Computed values

| Crystal | Symmetry | Theory | Calculated minimum direct energy gap [eV] | Calculated band gap including spin-orbit coupling [eV] |
|---|---|---|---|---|
| Li3Sc2PuSe6 | C2/m | r2SCAN | 0.97 | 0.76 |